DFT results

Sc<sub>3</sub>InGa<sub>2</sub>N<sub>6</sub> (Pmmm, no. 47) by HSE06 hybrid DFT → atomic volume 11.0 Å^3/atom
Ca2CuIn6Sn2 (P4/mmm) by r2SCAN meta-GGA → ⟨q<sub>Bader</sub>⟩(Ca) 1.32 e, ⟨q<sub>Bader</sub>⟩(Cu) -0.38 e, ⟨q<sub>Bader</sub>⟩(In) -0.14 e, ⟨q<sub>Bader</sub>⟩(Sn) -0.70 e
La<sub>2</sub>GeI<sub>2</sub> (P-3m1, no. 164) by r²SCAN+rVV10 → 1D u<sub>rms</sub>(La) at 298 K 0.094 Å, 1D u<sub>rms</sub>(Ge) at 298 K 0.096 Å, 1D u<sub>rms</sub>(I) at 298 K 0.120 Å
NaCoMnCl<sub>6</sub> (C2/c, no. 15) by r²SCAN+U shifted to the HSE06 gap → static index of refraction (electronic only) 1.92, high-frequency dielectric constant ε<sub>∞</sub> 3.67, n(589 nm) 2.05, optical anisotropy Δn in the long-wavelength limit 0.276, Δn(589 nm) 0.555, direct optical absorption onset E<sub>onset</sub> at 1 μm⁻¹ 1.85 eV
CS14 (R-3m), at 2 GPa by GW (G0W0 from PBE) → computed E<sub>g</sub>^dir 3.973 eV
Lu<sub>2</sub>CBr<sub>2</sub> (P-3m1, no. 164) by r²SCAN+rVV10 shifted to the HSE06 gap → n<sub>⊥c</sub> (λ = 589 nm) 2.95, real part of the refractive index for E ∥ c at 589 nm 2.72
YFeSbO<sub>6</sub> (P312, no. 149) by r²SCAN + spin-orbit coupling → spin magnetization μ₀M 0.42 T
Ag<sub>10</sub>InSn (C2/m, no. 12), (001)-plane biaxial strain: -1.5% by DFT (PBEsol) → atomic volume 17.4 Å^3/atom
Hf<sub>2</sub>GaGe (P2<sub>1</sub>/m, no. 11) by r2SCAN meta-GGA → ratio of absorption cross-section to particle volume for a small sphere suspended in water at wavelengths of 400 to 700 nm 13 μm²/μm³, ratio of absorption cross-section to particle volume for a small sphere suspended in water at wavelengths of 700 to 1350 nm 6.0 μm²/μm³
Y2ScSi2 (Immm) by r2SCAN meta-GGA → electronic DOS at the Fermi energy 0.44 per eV per atom
Sr<sub>2</sub>Zn<sub>7</sub>In (P-4m2, no. 115) by r2SCAN meta-GGA → real part of the dielectric constant at a wavelength of 633 nm -11, imaginary part of the dielectric constant at a wavelength of 633 nm 17
CsTiMoO<sub>4</sub>(AsO<sub>4</sub>) (P3, no. 143), temperature: 300 by Boltzmann equation in the hybrid HSE06 → HSE06 lattice thermal conductivity κ<sub>lat</sub> at room temperature, averaged over x, y and z 0.90 W/(m K), phonon thermal conductivity κ<sub>ph</sub> in the direction where it is lowest, from the Boltzmann equation with HSE06 at room temperature 0.40 W/(m K), ratio of largest to smallest principal lattice thermal conductivity at room temperature from the phonon Boltzmann equation at the HSE06 level 2.85, HSE06-BTE average phonon linewidth normalized by frequency at room temperature 7.28 %, relative weight of the Wigner coherence term in κ<sub>lat</sub> at room temperature (BTE with the HSE06 hybrid functional) 39.17 %
Ta<sub>4</sub>Nb<sub>4</sub>V (I4/mmm, no. 139) by r2SCAN meta-GGA → computed energy band gap 0.00 eV
wurtzite-stannite copper zinc silicon selenide by r2SCAN meta-GGA → maximum thickness-shear electromechanical coupling coefficient k² 0.1 %, maximum e<sub>31</sub>,f 0.08 C/m2, energy-harvesting figure of merit FOM_max 0.1 GPa
Na3VBr6 (C2) by r²SCAN + spin-orbit coupling → spin magnetization μ₀M 0.08 T
Ni2Co3O8 (P-1) by HSE06 hybrid DFT → computed energy band gap 0.42 eV